Computed values

Crystal	Symmetry	Theory	Result
LaIn₂	Imma, no. 74	DFT-r2SCAN	size of the In NMR quadrupolar coupling C_Q 139 MHz; highest-frequency In NQR line 23.1 MHz
La₃Mg₃Ir₂In	P6̄2m, no. 189	DFT-r2SCAN	size of the Mg NMR quadrupolar coupling C_Q 1.67 MHz; highest-frequency Mg NQR line 0.481 MHz
CrMnP	P6̄2m, no. 189	DFT-r2SCAN	size of the Mn NMR quadrupolar coupling C_Q 32.0 MHz; highest-frequency Mn NQR line 9.59 MHz
CaMgAuGa	C2/m, no. 12	DFT-r2SCAN	size of the Mg NMR quadrupolar coupling C_Q 7.20 MHz; highest-frequency Mg NQR line 1.91 MHz; electric field gradient V_zz at Ga 4.15 ×10²¹ V/m²; asymmetry parameter of the electric field gradient at Ga 0.05; size of the Ga NMR quadrupolar coupling C_Q 17.1 MHz; highest-frequency Ga NQR line 8.58 MHz
C7H7BrN2S	P-1	r2SCAN+rVV10	size of the Br NMR quadrupolar coupling C_Q 547 MHz; highest-frequency Br NQR line 274 MHz
C₅H₅NICl	P1̄, no. 2	r2SCAN+rVV10	size of the I NMR quadrupolar coupling C_Q 87.0 MHz; highest-frequency I NQR line 25.9 MHz; electric field gradient V_zz at Cl 37.1 ×10²¹ V/m²; asymmetry parameter of the electric field gradient at Cl 0.12; size of the Cl NMR quadrupolar coupling C_Q 73.3 MHz; highest-frequency Cl NQR line 36.7 MHz
ZnSn₂Bi	R3m, no. 160	r2SCAN+rVV10	size of the Bi NMR quadrupolar coupling C_Q 197 MHz; highest-frequency Bi NQR line 32.8 MHz
Zr₃Ta₃FeGa₂	P6̄2m, no. 189	DFT-r2SCAN	size of the Ga NMR quadrupolar coupling C_Q 36.0 MHz; highest-frequency Ga NQR line 18.0 MHz
LiEuAs	Pnma	DFT-r2SCAN	size of the Eu NMR quadrupolar coupling C_Q 135 MHz; highest-frequency Eu NQR line 40.5 MHz; electric field gradient V_zz at As 4.41 ×10²¹ V/m²; asymmetry parameter of the electric field gradient at As 0.29; size of the As NMR quadrupolar coupling C_Q 33.1 MHz; highest-frequency As NQR line 16.8 MHz
BaAuCrTe3	P21/m	r2SCAN+rVV10	size of the Cr NMR quadrupolar coupling C_Q 3.60 MHz; highest-frequency Cr NQR line 1.90 MHz
Cs₂RbTlBr₆	P2₁/c, no. 14	r2SCAN+rVV10	size of the Rb NMR quadrupolar coupling C_Q 4.50 MHz; highest-frequency Rb NQR line 2.50 MHz; electric field gradient V_zz at Tl 2.60 ×10²¹ V/m²; asymmetry parameter of the electric field gradient at Tl 0.66
Ba₂Ag₄Zn₃Ga	P4̄m2, no. 115	DFT-r2SCAN	size of the Ga NMR quadrupolar coupling C_Q 6.20 MHz; highest-frequency Ga NQR line 3.10 MHz
Ca₂VO₃	Immm, no. 71	r2SCAN+U	size of the V NMR quadrupolar coupling C_Q 3.61 MHz; highest-frequency V NQR line 0.769 MHz
Zr₂MnNi₉	P4/mmm, no. 123	DFT-r2SCAN	size of the Mn NMR quadrupolar coupling C_Q 2.83 MHz; highest-frequency Mn NQR line 0.848 MHz
C₁₀H₈N₂S₂	P2₁/c, no. 14	r2SCAN+rVV10	size of the S NMR quadrupolar coupling C_Q 27.5 MHz; highest-frequency S NQR line 15.1 MHz
BiMnO3	Pnma	r2SCAN+U	size of the Mn NMR quadrupolar coupling C_Q 10.3 MHz; highest-frequency Mn NQR line 2.84 MHz
LaV₄Fe₈	I4/mmm, no. 139	DFT-r2SCAN	size of the V NMR quadrupolar coupling C_Q 4.24 MHz; highest-frequency V NQR line 0.898 MHz
Li₂SrGeSe₄	I4̄2m, no. 121	DFT-r2SCAN	size of the Sr NMR quadrupolar coupling C_Q 7.02 MHz; highest-frequency Sr NQR line 1.17 MHz; electric field gradient V_zz at Ge 0.55 ×10²¹ V/m²; asymmetry parameter of the electric field gradient at Ge 0.00; size of the Ge NMR quadrupolar coupling C_Q 2.61 MHz; highest-frequency Ge NQR line 0.435 MHz
HfZrPdZn	P4mm, no. 99	DFT-r2SCAN	size of the Zr NMR quadrupolar coupling C_Q 8.86 MHz; highest-frequency Zr NQR line 2.63 MHz; electric field gradient V_zz at Pd -8.44 ×10²¹ V/m²; asymmetry parameter of the electric field gradient at Pd 0.06; size of the Pd NMR quadrupolar coupling C_Q 135 MHz; highest-frequency Pd NQR line 40.4 MHz
BaAg₂SiSe₂S₂	C2, no. 5	r2SCAN+rVV10	size of the S NMR quadrupolar coupling C_Q 15.9 MHz; highest-frequency S NQR line 8.78 MHz
Sr₂Pd₄CuGa₃	P4̄m2, no. 115	DFT-r2SCAN	size of the Cu NMR quadrupolar coupling C_Q 7.76 MHz; highest-frequency Cu NQR line 3.88 MHz
ScHf₂AgN	P4/mmm, no. 123	DFT-r2SCAN	size of the Hf NMR quadrupolar coupling C_Q 2861 MHz; highest-frequency Hf NQR line 608 MHz; electric field gradient V_zz at Ag -0.64 ×10²¹ V/m²; asymmetry parameter of the electric field gradient at Ag 0.00; electric field gradient V_zz at N 0.36 ×10²¹ V/m²; asymmetry parameter of the electric field gradient at N 0.00
C7H11NO8Sr	P-1	r2SCAN+rVV10	size of the N NMR quadrupolar coupling C_Q 4.21 MHz; highest-frequency N NQR line 3.40 MHz
Rb₂LiVTe₄	Fddd, no. 70	r2SCAN+rVV10	size of the Li NMR quadrupolar coupling C_Q 0.044 MHz; highest-frequency Li NQR line 0.022 MHz; electric field gradient V_zz at V -0.61 ×10²¹ V/m²; asymmetry parameter of the electric field gradient at V 0.30; size of the V NMR quadrupolar coupling C_Q 0.773 MHz; highest-frequency V NQR line 0.164 MHz
MgCr₂Ir₃	P4/mmm, no. 123	DFT-r2SCAN	size of the Cr NMR quadrupolar coupling C_Q 5.49 MHz; highest-frequency Cr NQR line 2.75 MHz
ScMnPt₂	Pmmm, no. 47	DFT-r2SCAN	size of the Mn NMR quadrupolar coupling C_Q 12.7 MHz; highest-frequency Mn NQR line 3.63 MHz
Cs₂RbPu₃F₁₂	R3̄m, no. 166	r2SCAN+U	size of the Rb NMR quadrupolar coupling C_Q 16.0 MHz; highest-frequency Rb NQR line 7.98 MHz
AlSbO4	I41md	DFT-r2SCAN	size of the Sb NMR quadrupolar coupling C_Q 77.8 MHz; highest-frequency Sb NQR line 21.1 MHz
HfPtCu	Cmcm, no. 63	DFT-r2SCAN	size of the Cu NMR quadrupolar coupling C_Q 34.1 MHz; highest-frequency Cu NQR line 17.1 MHz
BiCrAsO₆	C2, no. 5	r2SCAN+U	size of the Cr NMR quadrupolar coupling C_Q 24.6 MHz; highest-frequency Cr NQR line 12.3 MHz; electric field gradient V_zz at As 4.16 ×10²¹ V/m²; asymmetry parameter of the electric field gradient at As 0.24; size of the As NMR quadrupolar coupling C_Q 31.3 MHz; highest-frequency As NQR line 15.8 MHz
CeAg₂Sc₂S₆	C2/m, no. 12	DFT-r2SCAN	size of the Sc NMR quadrupolar coupling C_Q 5.63 MHz; highest-frequency Sc NQR line 1.19 MHz
RbAlH₂	Pnma, no. 62	DFT-r2SCAN	size of the Al NMR quadrupolar coupling C_Q 7.65 MHz; highest-frequency Al NQR line 2.20 MHz